DFT results

Crystal & Symmetry & Functional & Remark & Result \\
\hline
scheelite erbium orthovanadate & - & GGA-PBEsol & - & unit cell volume (Z = 4) 274.7 Å³ \\
SrCuO$_{2}$ & Cmcm & GGA-PBEsol & doubtful & unit cell volume 209.9 Å³; number of atoms in the cell 16; volume per atom 13.12 Å³ \\